GaSn2Bi in I-42d by r2SCAN → bulk modulus B0 42 GPa
rhombohedral LaAlO3 in R-3c, N on O's site next to a vacancy of O by PBE0 (remark: N_O–v_O(+5) may not be converged) → binding energy for (N(O)–V(O))^{•••••} formed from N(O)^{•••} + V(O)^{••} (energy cost of separating the pair) -0.48 eV